- Zr3S (Cmcm): DFT-PBEsol formation energy -0.9 eV/atom
- rock salt HfN (Fm3̄m, No. 225): MACE-MPA-0 (a learned potential that was trained on PBE), at its own relaxed structure and not DFT's formation energy -1.8 eV/atom [observed: formation enthalpy -88.24 kcal/mol (cubic)]
- ZrO₁.₈₇₅Te₀.₁₂₅ (P2₁/c, No. 14), randomly mixed alloy: DFT (r2SCAN) (remark: The cell didn't keep the structure that is given, since its atoms moved up to 1.7 Å from their sites, so its values are those of a distorted form) formation energy -3.4 eV/atom
- Cl₂O₂W (Pmc2₁, No. 26): r2SCAN+rVV10 formation energy -1.8 eV/atom [observed: Cl2O2W (Immm): formation enthalpy -780.3 kJ/mol (298.15 K)]
- YNi2Si2 (I4/mmm): r2SCAN+rVV10 formation energy -0.9 eV/atom
- silver magnesium gallium selenide (AgMgGaSe₃) (Cm, No. 8): r2SCAN+rVV10 formation energy -0.8 eV/atom
- Br₂HgI₂Li₂ (P1, No. 1): DFT-PBEsol formation energy -1.1 eV/atom
- Ni9GaGe2 (I4/mmm), I4/mmm order with 56% unlike pairs: DFT-PBEsol formation energy -0.3 eV/atom
- gadolinium protactinium telluride (GdPaTe₄) (Imm2, No. 44): r2SCAN+rVV10 formation energy -1.3 eV/atom
- AlClH₄Na₂O₄ (P4/nmm, No. 129): DFT (r2SCAN) formation energy -1.8 eV/atom
- GaGe2Sb (I-42d): DFT-PBEsol formation energy 0.0 eV/atom
- scandium aluminum gallium nitride (Sc₂AlGaN₄) (Pm, No. 6), 3 + 3 superlattice: hybrid DFT (HSE06) (remark: doubtful: it includes the strain energy of another functional's geometry) formation energy -1.4 eV/atom